Calculated properties

P3221 SiO2(01-11) on P-4m2 AlInP2(100) [zincblende (110)] | r2SCAN+rVV10 | shortest nearest-neighbor distance across the interface 1.68 angstrom
Pm-3m YbHg(100) on I41/a CaWO4(001) | r2SCAN+rVV10 | shortest nearest-neighbor distance across the interface 2.25 angstrom | interface dipole potential -0.219 eV
hexagonal WC(10-10) on cubic InSb(100) | r2SCAN+rVV10 | shortest nearest-neighbor distance across the interface 2.23 angstrom | interface dipole potential 1.29 eV
orthorhombic ZrGe(110) on cubic LiBr(100) | r2SCAN+rVV10 | shortest nearest-neighbor distance across the interface 2.83 angstrom | interface dipole potential 0.37 eV